Computed values

vdW-DF-cx predicts that PbSnSSe (R3m) has a unit cell volume (hexagonal axes, Z = 3) of 314.6 Å³.
DFT (r2SCAN) predicts that InAu (P-1) has a unit cell volume (Z = 2) of 86.78 Å³.
rev-vdW-DF2 gives PbGeCO (P3m1) a unit cell volume of 65.00 Å³ and a number of atoms in the cell of 4.
PET-MAD-S 1.6+D3(BJ) (machine-learned potential) gives ordered In₀.₅Al₀.₅N (P3m1) a unit cell volume of 51.03 Å³, a number of atoms in the cell of 4 and a volume per atom of 12.76 Å³.